Computed values

Task: estimate the r²SCAN result for NbW2Mo8 (C2/m).
Answer: ħω_p (intraband, unscreened) 7.17 eV, minimum unscreened plasma energy over polarizations 6.89 eV, first (lowest) plasmon energy 10.98 eV, plasmonic FOM (−Re ε/Im ε) at 633 nm 0.02, solar energy absorption of an opaque layer 34 % and luminous transmittance of a 10 nm thick film 15 %

Q: What does r²SCAN give for Ba2Sr3InAl5 (P-6m2)?
A: The ħω_p (intraband, unscreened) is 2.34 eV, the minimum unscreened plasma energy over polarizations is 2.17 eV, the first (lowest) plasmon energy is 10.57 eV, the solar energy absorption of an opaque layer is 46 %, the luminous transmittance of a 10 nm thick film is 28 % and the bandwidth of hyperbolic dispersion is 0.00 eV.

Task: estimate the r²SCAN result for LaZn9Al2 (I41/amd).
Answer: ħω_p (intraband, unscreened) 3.75 eV, minimum unscreened plasma energy over polarizations 3.39 eV, first (lowest) plasmon energy 12.99 eV, plasmonic FOM (−Re ε/Im ε) at 633 nm 0.42, solar energy absorption of an opaque layer 28 % and luminous transmittance of a 10 nm thick film 11 %

Q: What does r2SCAN+rVV10 give for La2InSe (Cmcm)?
A: The ħω_p (intraband, unscreened) is 2.64 eV, the minimum unscreened plasma energy over polarizations is 2.01 eV, the first (lowest) plasmon energy is 11.37 eV, the plasmonic FOM (−Re ε/Im ε) at 633 nm is 0.00, the solar energy absorption of an opaque layer is 53 % and the luminous transmittance of a 10 nm thick film is 45 %.

Q: What does r²SCAN give for Rh2GaAl (Fm-3m)?
A: The ħω_p (intraband, unscreened) is 5.04 eV, the first (lowest) plasmon energy is 19.88 eV, the solar energy absorption of an opaque layer is 49 %, the luminous transmittance of a 10 nm thick film is 33 % and the average interband dielectric loss factor ε″ over the 800–2500 nm band is 17.

Task: estimate the r²SCAN result for Pd3CuGa2 (Ibam).
Answer: ħω_p (intraband, unscreened) 5.21 eV, minimum unscreened plasma energy over polarizations 4.81 eV, first (lowest) plasmon energy 14.53 eV, plasmonic FOM (−Re ε/Im ε) at 633 nm 0.28, solar energy absorption of an opaque layer 40 % and luminous transmittance of a 10 nm thick film 24 %

Task: estimate the r²SCAN result for Ba2NiRhZn6 (R-3m).
Answer: ħω_p (intraband, unscreened) 2.62 eV, minimum unscreened plasma energy over polarizations 2.21 eV, solar energy absorption of an opaque layer 50 %, luminous transmittance of a 10 nm thick film 32 % and average interband dielectric loss factor ε″ over the 800–2500 nm band 25

Task: estimate the r²SCAN result for Rh6CuAl5 (Cmmm).
Answer: ħω_p (intraband, unscreened) 4.36 eV, minimum unscreened plasma energy over polarizations 4.09 eV, first (lowest) plasmon energy 19.89 eV, solar energy absorption of an opaque layer 45 %, luminous transmittance of a 10 nm thick film 26 % and bandwidth of hyperbolic dispersion 0.00 eV